Calculated properties

1. CuZnP2O7 in C2, No. 5: r²SCAN ρ 4.22 g/cm^3
2. NbVS4 in Pmmn: r2SCAN+rVV10 ρ 4.05 g/cm^3, formation energy ΔEcp relative to the most competing phases 38 meV per atom, cohesive energy of the solid 5.13 eV atom⁻¹
3. LiMg6InTe8 in Imm2: r2SCAN+rVV10 ρ 4.03 g/cm^3, formation energy ΔEcp relative to the most competing phases 13 meV per atom, cohesive energy of the solid 3.14 eV atom⁻¹
4. BaPd2Sn in Pnma, No. 62, non-spin-polarized: r²SCAN ρ 7.99 g/cm^3, cohesive energy of the solid 4.09 eV atom⁻¹, DOS(EF) 0.467 per eV per atom
5. InSe in I41/a, No. 88: r2SCAN+rVV10 ρ 4.96 g/cm^3, formation energy ΔEcp relative to the most competing phases 224 meV per atom, cohesive energy of the solid 3.10 eV atom⁻¹; vs experimental value: InSe (phase not stated): density 5.55 g/cm³
6. MnNi2 in I41/amd, No. 141: r²SCAN ρ 8.29 g/cm^3, formation energy ΔEcp relative to the most competing phases 40 meV per atom, cohesive energy of the solid 4.37 eV atom⁻¹, DOS(EF) 0.51 per eV per atom
7. melt-quenched amorphous Te56Si21Ag15Se8: r2SCAN+rVV10 (remark: a learned potential made the glass) mass density 5.42 g/cm^3
8. Sr14CaLa in P4/mmm, No. 123: r²SCAN ρ 2.66 g/cm^3
9. Al2ZrS5 in P21/m: r2SCAN+rVV10 ρ 2.88 g/cm^3, formation energy ΔEcp relative to the most competing phases 67 meV per atom, cohesive energy of the solid 5.00 eV atom⁻¹
10. amorphous Si15Sb9Te76: r2SCAN+rVV10 (remark: a learned potential made the glass) mass density 5.12 g/cm^3
11. melt-quenched amorphous Se60Ge19In16As5: r2SCAN+rVV10 (remark: a learned potential made the glass) mass density 4.868 g/cm^3, Young's modulus 24.242 GPa, mean coordination number 3.097, average bond length d_avg 2.549 angstrom, energy of formation -0.324 eV atom⁻¹
12. AlSi2C4P in I-42m, No. 121: r²SCAN ρ 3.23 g/cm^3, formation energy ΔEcp relative to the most competing phases 118 meV per atom, cohesive energy of the solid 6.06 eV atom⁻¹
13. Ca2YSc in P4mm, No. 99: r²SCAN ρ 2.51 g/cm^3
14. Ni3Fe2CrO7F in Imma, No. 74: r2SCAN+U ρ 5.31 g/cm^3, formation energy ΔEcp relative to the most competing phases 48 meV per atom
15. CrB-type ScSi in Cmcm, No. 63: revTPSS ρ 3.41 g/cm^3, DOS(EF) 0.51 per eV per atom; vs experimental value: density 3.363 g/cm³ (X-ray)
16. Dy6SbO12 in R-3, No. 148: r²SCAN ρ 8.32 g/cm^3, formation energy ΔEcp relative to the most competing phases 18 meV per atom
17. KBaHgSeSF in Pmmn, No. 59: r2SCAN+rVV10 ρ 5.50 g/cm^3, formation energy ΔEcp relative to the most competing phases 49 meV per atom, cohesive energy of the solid 3.65 eV atom⁻¹
18. Sr2Zn3 in Cmcm: r²SCAN ρ 4.45 g/cm^3, formation energy ΔEcp relative to the most competing phases 2 meV per atom, cohesive energy of the solid 1.83 eV atom⁻¹, DOS(EF) 0.81 per eV per atom
19. melt-quenched amorphous Te67As33: r2SCAN+rVV10 (remark: a learned potential made the glass) mass density 5.45 g/cm^3
20. ordered Cs0.5Li0.5MnP in P4/nmm, No. 129: r2SCAN+rVV10 ρ 4.07 g/cm^3, formation energy ΔEcp relative to the most competing phases 5 meV per atom, cohesive energy of the solid 3.45 eV atom⁻¹
21. CaLa2Ni2 in P4/mbm, No. 127: r²SCAN (remark: elastically unstable) ρ 5.78 g/cm^3
22. Cr2SnBi4 in P4/mmm, No. 123: r2SCAN+rVV10 ρ 9.34 g/cm^3, formation energy ΔEcp relative to the most competing phases 140 meV per atom, cohesive energy of the solid 2.88 eV atom⁻¹, DOS(EF) 0.40 per eV per atom
23. Ba2GdNbO6 in I4/m: r²SCAN ρ 6.71 g/cm^3
24. ordered ScSn0.5Ge0.5 in C2/m, No. 12: r²SCAN ρ 5.62 g/cm^3, formation energy ΔEcp relative to the most competing phases 84 meV per atom, cohesive energy of the solid 4.51 eV atom⁻¹, DOS(EF) 0.28 per eV per atom